When Ni₂CoAl₄ (P4/mmm) is calculated with r2SCAN+rVV10, the net magnetization is 0.2 μ_B/atom. We ran r2SCAN+D4 on Tb2NCl2 (P-3m1) (remark: 4f moments left out) and found that its net magnetization is 0.0 μ_B/atom. When Ba2Fe2OSe2H2 (I4/mmm) is calculated with LDA, the net magnetization is 0.9 μ_B/atom. When AgMgPuCl₆ (P3̄1c) is calculated with r2SCAN+U, the net magnetization is 0.6 μ_B/atom. We ran r2SCAN+rVV10 on MoFeSi (Pnma) and found that its net magnetization is 0.0 μ_B/atom. When monoclinic double perovskite Sr₂YbNbO₆ is calculated with r2SCAN0 (remark: in its own antiferromagnetic order), the net magnetization is 0.0 μ_B/atom. We ran r²SCAN on Cu2GaBSe4 (I-4) and found that its net magnetization is 0.0 μ_B/atom. We ran r²SCAN on Zr₅Co₁₉P₁₂ (P6̄2m) and found that its net magnetization is 0.3 μ_B/atom. We ran r²SCAN on Sr2CaRh (Cmcm) and found that its net magnetization is 0.0 μ_B/atom. When KRu₂O₆ (P3̄1m) is calculated with r²SCAN, the net magnetization is 0.0 μ_B/atom. We ran v2-sregTM on Rh₅Ni₂ (I4/mmm) and found that its net magnetization is 0.2 μ_B/atom. We ran r2SCAN+rVV10 on Au₄Bi₂S (Cmcm) and found that its net magnetization is 0.0 μ_B/atom.